crystal & space group & method & DD-r2SCANH minimum direct gap minus fundamental gap [eV] \\
\hline
tetragonal TlAlTe$_2$ & I4/mcm, No. 140 & DD-r²SCANH with spin-orbit coupling & 0.01 \\
monoclinic Tl$_2$Hg$_3$Te$_4$ & C2/c, No. 15 & DD-r²SCANH with spin-orbit coupling & 0.00 \\
orthorhombic potassium oxalate (K$_2$C$_2$O$_4$) & Pbam, No. 55 & DD-r²SCANH & 0.00 \\